Computed values

## ScBi<sub>2</sub>SbSe<sub>6</sub> [Cm]
HSE06+D3 results
conventional cell volume: 552.4 Å³
number of formula units Z: 2
volume per atom: 27.62 Å³

## K2AgMnBr5 [Cmc2_1, #36]
r2SCAN+U+rVV10 results
conventional cell volume (36 atoms): 1043 Å³

## δ-MoN [P63mc]
MS2 results
conventional cell volume: 159.0 Å³
number of formula units Z: 8

## Ga<sub>3</sub>Al<sub>2</sub>B<sub>3</sub>N<sub>8</sub> [Pmm2]
PBE+D3(BJ) results
conventional cell volume: 197.0 Å³
number of atoms in the cell: 16

## TcBO4 [I41/amd]
DFT-r2SCAN results
conventional cell volume: 209.3 Å³
number of atoms in the cell: 24

## NbRhCo<sub>4</sub> [F-43m]
DFT-PBEsol results
conventional cell volume: 287.0 Å³
number of atoms in the cell: 24

## Na<sub>3</sub>Nd<sub>3</sub>CoP<sub>4</sub> [P6<sub>3</sub>mc]
DFT-PBE results
conventional cell volume: 497.6 Å³
number of atoms in the cell: 22
volume per atom: 22.62 Å³

## TlAgSe [F-43m]
r2SCAN+rVV10 results
conventional cell volume: 303.8 Å³
number of formula units Z: 4

## Mg2HgZnO4 [I4mm]
MACE-MPA-0 (machine-learned potential) results
conventional cell volume (32 atoms): 379.4 Å³

## Ru<sub>2</sub>AlGe [P4/mmm]
PET-OMAD-S (machine-learned potential) results
conventional cell volume (4 atoms): 52.69 Å³

## ScAsO<sub>3</sub> [R3m]
r2SCAN+D3(BJ) results
conventional cell volume (hexagonal axes): 215.3 Å³
number of atoms in the cell: 15

## ZrNiSi<sub>4</sub> [R-3m]
MACE-MPA-0 (machine-learned potential) results
conventional cell volume (hexagonal axes): 284.9 Å³
number of atoms in the cell: 18